DFT results

r2SCAN+U run on Mg13 Ni4 O18 V1 (C2/m, No. 12) finished: ΔHf = -2.60 eV/atom
r2SCAN+rVV10 run on Ag1 B2 F8 (C2/m, No. 12) finished: electron effective mass along b = 6.5 mₑ, electron mass 20° off the a-axis = 16 mₑ, electron effective mass me* at 20° from the (001) normal = 29 mₑ
r2SCAN+rVV10 run on Ag3 Ca2 Cl8 (C2/m, No. 12) finished: magnetization M = 0.00 μB per atom
r2SCAN+rVV10 and r2SCAN run on ordered Ba0.25Sr0.75S (Cmmm, No. 65) finished: Frohlich coupling strength for holes = 2.59, hole polaron binding energy = 93 meV, polaron effective mass mp* (holes) = 1.5 mₑ, mean LO phonon frequency ωLO = 35 meV
vdW-DF3-opt2 run on Al1 Cl2 H19 N2 Si8 (P21, No. 4) finished: hole effective mass (harmonic mean over directions) = 2.596 mₑ
r2SCAN+rVV10 run on K1 Na2 Rb1 Te2 (P4mm, No. 99) finished: distance to the convex hull = 9 meV per atom, atomization energy per atom = 2.70 eV/atom, theoretical density = 3.32 g/cc, E_form (SOC) = -1.192 eV/atom
r2SCAN run on CaLuAl3O7 (P21) finished: distance to the convex hull = 48 meV per atom, atomization energy per atom = 6.49 eV/atom, theoretical density = 4.62 g/cc
r2SCAN run on Sc2Fe2C3 (C2/m) finished: electric field gradient Vzz at Sc = 3.92 ×10²¹ V/m², EFG asymmetry (Sc) = 0.07, unsigned quadrupole coupling constant (QCC) of Sc = 20.8 MHz, highest pure quadrupole resonance frequency of scandium = 4.47 MHz, electric field gradient Vzz at Fe = -5.06 ×10²¹ V/m², EFG asymmetry (Fe) = 0.20
PBEsol run on Na1 O2 Tb1 (I41/amd, No. 141), ε_biax = -0.5% in the (001) plane finished: lowest ω_opt(Γ) (< 0 if imaginary) = 73.34 cm⁻¹
r2SCAN+rVV10 run on I6 K1 Na3 Tl2 (C2/m, No. 12) finished: distance to the convex hull = 15 meV per atom, atomization energy per atom = 2.72 eV/atom, theoretical density = 4.73 g/cc, E_form (SOC) = -1.207 eV/atom
r2SCAN run on Am3 K2 O6 (C2/m, No. 12) finished: theoretical SOC-corrected band gap = 0.00 eV
r2SCAN run on U2Ni3Si6 (Cmmm) finished: magnetization M = 0.00 μB per atom
r2SCAN run on B2 Ge1 Mn5 (I4/mcm, No. 140) finished: theoretical band gap Eg = 0.00 eV
r2SCAN run on C3 Ge3 V4 Zr2 (C2/c, No. 15) finished: DOS at EF = 0.61 per eV per atom
HSE06 + spin-orbit coupling run on In0.125Ga0.875As0.8125Sb0.1875/In0.1875Al0.3125Ga0.5As on GaAs(001) finished: conduction band lineup (In0.1875Al0.3125Ga0.5As measured from In0.125Ga0.875As0.8125Sb0.1875) = 0.230 eV, valence band lineup (In0.125Ga0.875As0.8125Sb0.1875 measured from In0.1875Al0.3125Ga0.5As) = 0.441 eV, theoretical band gap Eg of In0.125Ga0.875As0.8125Sb0.1875 = 0.878 eV, theoretical band gap Eg of In0.1875Al0.3125Ga0.5As = 1.550 eV
r2SCAN run on hcp Ag (P63/mmc, No. 194), Nb on a lattice site, 6.25% Nb doping finished: cell length a = 2.891 angstrom, lattice constant c = 4.796 angstrom, mean dopant-site bond length (CN = 12) = 2.897 angstrom
r2SCAN+rVV10 run on 1L antimonene contacted by Cr(110) finished: unrelaxed work of adhesion = 1.798 J/m², interfacial separation d_int = 2.392 angstrom, work function Φ of the contact = 4.954 eV, vacuum level shift on adding the 2D layer = -0.611 eV
r2SCAN shifted to the HSE06 gap run on Hg1 Ir1 O6 Sr2 (R-3, No. 148) finished: ordinary index no at 589 nm (E ⊥ c) = 3.52, n (E ∥ c, λ = 589 nm) = 3.44
r2SCAN+rVV10 run on Cl3 Cs1 Sc1 (P63/mmc, No. 194) finished: visible light transmittance of a 10 nm film = 97 %, hyperbolic bandwidth = 1.39 eV, absorptive part ε2 of the interband dielectric function averaged from 800 to 2500 nm = 0.23
r2SCAN+rVV10 run on Cl8 Ga2 K1 Rb1 (R-3, No. 148) finished: theoretical lowest direct bandgap = 5.26 eV
r2SCAN run on Hf2 Pt2 Zr1 (P4/mbm, No. 127) finished: ΔHf = -0.93 eV/atom
r2SCAN + spin-orbit coupling run on As1 Ca1 N1 Sr2 (Imma, No. 74) (remark: The undoped crystal's own electrons and holes change the coefficient by 10 μV/K or more up to 10¹⁸ per cm³ at 900 K, and the second set's often at heavier doping and lower temperature too. Those values hang on the gap, and on giving electrons and holes the same relaxation time. r2SCAN usually makes a gap too narrow. HSE06 gives these bands a gap of 1.09 eV) finished: undoped Seebeck coefficient at 600 K in the density-of-states scattering model = -467 μV K⁻¹, undoped Seebeck coefficient at 900 K in the density-of-states scattering model = -353 μV K⁻¹
r2SCAN run on Ba3 Li1 O6 Ru1 (R-3c, No. 167) finished: shortest Ru–O bond length = 1.98 angstrom, shortest Li–O bond length = 2.31 angstrom, shortest Ba–O bond length = 2.65 angstrom
r2SCAN+rVV10 run on GeTeS (P21/c) finished: theoretical lowest direct bandgap = 1.20 eV
r2SCAN run on Sr2PtZn3Al4 (P-4m2) finished: shortest Pt–Al bond length = 2.52 angstrom, shortest Zn–Al bond length = 2.52 angstrom, shortest Sr–Zn bond length = 3.32 angstrom
r2SCAN run on Ag6 Ge2 O7 (P21, No. 4) finished: first-order pressure coefficient of the electronic gap = 5.1 meV/GPa, theoretical dE_g/d ln V = -0.34 eV, theoretical rate of change of the minimum vertical gap with the natural logarithm of volume = 0.87 eV, B = 66.7 GPa
r2SCAN run on La6RuIr2Au (R3) finished: absorptive part ε2 of the interband dielectric function averaged from 800 to 2500 nm = 33
r2SCAN+U run on Ca1 Fe1 O3 (R-3c, No. 167) finished: logarithmic volume derivative of the magnetic moment = 0.23, B = 172 GPa
r2SCAN+rVV10 run on As2 Ge1 O7 (R-3c, No. 167) finished: shear modulus μ = 44 GPa, tensile modulus = 111 GPa
vdW-DF-cx run on rock-salt AgCl (Fm-3m) finished: second-order elastic constant C33 = 77.2 GPa, second-order elastic constant C44 = 3.7 GPa, second-order elastic constant C66 = 3.7 GPa [measured: C44 6.35 GPa (single crystal, 230 K)]
r2SCAN run on Ir3 La2 Ni1 (R-3m, No. 166), (10-11) surface plane, spin polarisation off finished: E_surf = 1.57 J/m²
r2SCAN+U run on Ba2 Co1 La2 O12 W2 (R-3m, No. 166) finished: valence band edge splitting ΔEv between spin channels = 0.33 eV, energy separation between the spin-up and spin-down conduction band minima = 0.14 eV